Compound & Symmetry & Method & Result \\
\hline
Tl2Cd3ZnO4(BO3)2 & Pbam & DFT (r2SCAN) & unit cell volume 444.2 Å³; number of formula units Z 2; volume per atom 12.34 Å³ \\
monoclinic Hg₃VS₂F₆ & C2/m, #12 & r2SCAN+rVV10 & volume of the conventional unit cell (24 atoms) 424.1 Å³ \\